Computed values

C14H11N2O11Tb (space group P-1); r2SCAN+rVV10 (remark: 4f levels left out); E_hull 160 meV/atom; ρ_calc 2.38 g/cm³